DFT results

* AgSn2Se3 [C2/m]: r2SCAN+rVV10 volume of the conventional unit cell 576.5 Å³, number of atoms in the cell 24
* CrPdAg2 [P4/mmm]: DFT-r2SCAN volume of the conventional unit cell 64.83 Å³, number of formula units Z 1, volume per atom 16.21 Å³
* SrMo6Se4S4 [P1]: DFT-r2SCAN volume of the conventional unit cell (Z = 1) 309.4 Å³, volume per atom 20.63 Å³
* monoclinic double perovskite Sr2GdTaO6: DFT-r2SCAN volume of the conventional unit cell (20 atoms) 286.8 Å³
* double perovskite Ba2ScSbO6: DFT-PBE volume of the conventional unit cell 569.7 Å³, number of atoms in the cell 40, volume per atom 14.24 Å³
* Mo4S4Se3Te [Pm]: r2SCAN+rVV10 volume of the conventional unit cell 240.6 Å³, number of formula units Z 1, volume per atom 20.05 Å³
* Cs2Sn2O3 [I213]: DFT-PBE volume of the conventional unit cell 768.3 Å³, number of formula units Z 4
* Al3InN4 [P3m1]: MACE-MPA-0 (machine-learned potential) volume of the conventional unit cell 94.98 Å³, number of formula units Z 1, volume per atom 11.87 Å³
* Sr6UO8 [Fm-3m]: r2SCAN+U volume of the conventional unit cell (60 atoms) 1090 Å³
* NaLiNb2Te4 [P-3m1]: DFT-r2SCAN volume of the conventional unit cell 193.0 Å³, number of atoms in the cell 8, volume per atom 24.13 Å³
* MnO2 [P-31m]: DFT-r2SCAN volume of the conventional unit cell 80.55 Å³, number of atoms in the cell 9
* MgCd2ZnTe4 [Pmm2]: DFT-PBEsol volume of the conventional unit cell 258.5 Å³, number of formula units Z 1